compound, symmetry, method, result
La3Rh2Zn, P4/mmm, r2SCAN, number of 3d electrons per zinc atom in filled states 9.9; DOS-weighted average of E − EF over occupied Zn 3d states -7.31 eV
RbCuCdSe2, Cmme, r²SCAN+rVV10, "number of 4p electrons per selenium atom in filled states 5.1; selenium 4p band centre (filled states only, valence band top at zero) -2.30 eV"
Y2Ni5Zn12, R-3m, r2SCAN, number of 4d electrons per yttrium atom in filled states 2.7; DOS-weighted average of E − EF over occupied Y 4d states -2.36 eV; number of 3d electrons per nickel atom in filled states 9.0; DOS-weighted average of E − EF over occupied Ni 3d states -1.74 eV; number of 3d electrons per zinc atom in filled states 10; DOS-weighted average of E − EF over occupied Zn 3d states -7.56 eV
La2Pt4CuSi3, P-4m2, r2SCAN, number of 3d electrons per copper atom in filled states 9.7; DOS-weighted average of E − EF over occupied Cu 3d states -2.79 eV; number of 3p electrons per silicon atom in filled states 2.9; DOS-weighted average of E − EF over occupied Si 3p states -3.86 eV
Mn3(PO4)2, P-1, r²SCAN+U, "number of 3d electrons per manganese atom in filled states 5.2; manganese 3d band centre (filled states only, valence band top at zero) -2.38 eV; number of 3p electrons per phosphorus atom in filled states 1.0; phosphorus 3p band centre (filled states only, valence band top at zero) -6.29 eV; number of 2p electrons per oxygen atom in filled states 5.1; oxygen 2p band centre (filled states only, valence band top at zero) -4.06 eV"
CaLaMg2Co, P4/mmm, r2SCAN, number of 5d electrons per lanthanum atom in filled states 3.2; DOS-weighted average of E − EF over occupied La 5d states -1.57 eV; number of 4f electrons per lanthanum atom in filled states 0.2; DOS-weighted average of E − EF over occupied La 4f states -1.04 eV; number of 3d electrons per cobalt atom in filled states 8.1; DOS-weighted average of E − EF over occupied Co 3d states -1.76 eV
BiCd3GaO6, R3m, r2SCAN, "number of 6s electrons per bismuth atom in filled states 1.8; bismuth 6s band centre (filled states only, valence band top at zero) -8.70 eV; number of 6p electrons per bismuth atom in filled states 1.3; bismuth 6p band centre (filled states only, valence band top at zero) -4.15 eV; number of 4d electrons per cadmium atom in filled states 9.9; cadmium 4d band centre (filled states only, valence band top at zero) -7.26 eV"
Y5PdTe4, I4/m, r²SCAN+rVV10, number of 5p electrons per tellurium atom in filled states 4.6; DOS-weighted average of E − EF over occupied Te 5p states -4.11 eV
Zr2Ru5GeB2, P4/mbm, r2SCAN, number of 4d electrons per zirconium atom in filled states 2.8; DOS-weighted average of E − EF over occupied Zr 4d states -2.76 eV; number of 4d electrons per ruthenium atom in filled states 7.3; DOS-weighted average of E − EF over occupied Ru 4d states -2.65 eV; number of 4s electrons per germanium atom in filled states 1.3; DOS-weighted average of E − EF over occupied Ge 4s states -9.65 eV
Ni12SnSb3, P4/mmm, r2SCAN, number of 3d electrons per nickel atom in filled states 8.9; DOS-weighted average of E − EF over occupied Ni 3d states -2.05 eV; number of 5s electrons per tin atom in filled states 1.5; DOS-weighted average of E − EF over occupied Sn 5s states -8.82 eV; number of 5p electrons per tin atom in filled states 3.0; DOS-weighted average of E − EF over occupied Sn 5p states -4.74 eV
CaMgOS, Pca21, r2SCAN, "number of 2p electrons per oxygen atom in filled states 5.5; oxygen 2p band centre (filled states only, valence band top at zero) -2.16 eV; number of 3p electrons per sulfur atom in filled states 5.4; sulfur 3p band centre (filled states only, valence band top at zero) -1.21 eV"
beta-W, -, r2SCAN, number of 5d electrons per tungsten atom in filled states 4.9; DOS-weighted average of E − EF over occupied W 5d states -3.02 eV
Cu8Ge3, C2/m, r2SCAN, number of 3d electrons per copper atom in filled states 9.7; DOS-weighted average of E − EF over occupied Cu 3d states -3.53 eV; number of 4s electrons per germanium atom in filled states 1.6; DOS-weighted average of E − EF over occupied Ge 4s states -9.09 eV; number of 4p electrons per germanium atom in filled states 3.4; DOS-weighted average of E − EF over occupied Ge 4p states -4.41 eV
GeNb4Se8, P63/mmc, r2SCAN, number of 4s electrons per germanium atom in filled states 1.9; DOS-weighted average of E − EF over occupied Ge 4s states -7.02 eV; number of 4p electrons per germanium atom in filled states 1.9; number of 4d electrons per niobium atom in filled states 4.1; DOS-weighted average of E − EF over occupied Nb 4d states -2.58 eV; number of 4p electrons per selenium atom in filled states 4.3
Ta5VW6, Immm, r2SCAN, number of 5d electrons per tantalum atom in filled states 4.0; DOS-weighted average of E − EF over occupied Ta 5d states -2.17 eV; number of 3d electrons per vanadium atom in filled states 3.8; DOS-weighted average of E − EF over occupied V 3d states -1.41 eV; number of 5d electrons per tungsten atom in filled states 5.0; DOS-weighted average of E − EF over occupied W 5d states -2.05 eV
SrAu2In3, C2/m, r2SCAN, number of 5d electrons per gold atom in filled states 9.6; DOS-weighted average of E − EF over occupied Au 5d states -4.87 eV; number of 5s electrons per indium atom in filled states 1.3; DOS-weighted average of E − EF over occupied In 5s states -5.30 eV; number of 5p electrons per indium atom in filled states 2.2; DOS-weighted average of E − EF over occupied In 5p states -3.05 eV
C11H16N2O2S, P-1, r²SCAN+rVV10, "number of 2p electrons per carbon atom in filled states 2.9; carbon 2p band centre (filled states only, valence band top at zero) -5.41 eV; number of 1s electrons per hydrogen atom in filled states 0.7; hydrogen 1s band centre (filled states only, valence band top at zero) -5.76 eV; number of 2p electrons per oxygen atom in filled states 4.8; oxygen 2p band centre (filled states only, valence band top at zero) -4.07 eV"
MnVWO6, P-1, r²SCAN+U, "number of 3d electrons per manganese atom in filled states 5.1; manganese 3d band centre (filled states only, valence band top at zero) -2.65 eV; number of 3d electrons per vanadium atom in filled states 2.9; vanadium 3d band centre (filled states only, valence band top at zero) -3.61 eV; number of 5d electrons per tungsten atom in filled states 3.0; tungsten 5d band centre (filled states only, valence band top at zero) -5.77 eV"
SrMgZn2Ge2, P-3m1, r2SCAN, number of 3d electrons per zinc atom in filled states 10; DOS-weighted average of E − EF over occupied Zn 3d states -8.08 eV; number of 4s electrons per germanium atom in filled states 1.7; DOS-weighted average of E − EF over occupied Ge 4s states -8.92 eV; number of 4p electrons per germanium atom in filled states 4.2; DOS-weighted average of E − EF over occupied Ge 4p states -2.83 eV
AcWO4Br, C2/m, r2SCAN, "number of 2p electrons per oxygen atom in filled states 4.7; oxygen 2p band centre (filled states only, valence band top at zero) -3.44 eV; number of 4p electrons per bromine atom in filled states 5.4; bromine 4p band centre (filled states only, valence band top at zero) -0.97 eV"
Ba2LaMoO6, C2/m, r²SCAN+U, "number of 4d electrons per molybdenum atom in filled states 3.4; molybdenum 4d band centre (filled states only, valence band top at zero) -4.66 eV; number of 2p electrons per oxygen atom in filled states 4.9; oxygen 2p band centre (filled states only, valence band top at zero) -3.17 eV"
La6PtN4, Cmcm, r2SCAN, number of 2p electrons per nitrogen atom in filled states 3.9; DOS-weighted average of E − EF over occupied N 2p states -2.66 eV
Sc2PdAg, P4/mmm, r2SCAN, number of 3d electrons per scandium atom in filled states 1.8; DOS-weighted average of E − EF over occupied Sc 3d states -2.05 eV; number of 4d electrons per palladium atom in filled states 9.3; DOS-weighted average of E − EF over occupied Pd 4d states -3.71 eV; number of 4d electrons per silver atom in filled states 9.7; DOS-weighted average of E − EF over occupied Ag 4d states -5.34 eV
RhZn3, I4/mmm, r2SCAN, number of 4d electrons per rhodium atom in filled states 8.9; DOS-weighted average of E − EF over occupied Rh 4d states -2.31 eV; number of 3d electrons per zinc atom in filled states 10; DOS-weighted average of E − EF over occupied Zn 3d states -7.44 eV